formula & symmetry & theory & remark & result \\
\hline
triclinic GaAlBi & P1̄, triclinic & r²SCAN & - & Re(ε) at 633 nm -23; Im(ε) at 633 nm 34 \\
tetragonal ZnZrN₂ & I4₁/amd, tetragonal & GGA-PBEsol & - & calculated smallest direct gap 1.355 eV \\
Ba4MgSi2N6 & Fddd & r2SCAN+rVV10 & - & magnetic moment 0.00 Bohr magnetons per atom \\
amorphous Sn54Zn23Zr14W9 oxide & - & r²SCAN & a learned potential made the glass & static relative permittivity εr 15.134 \\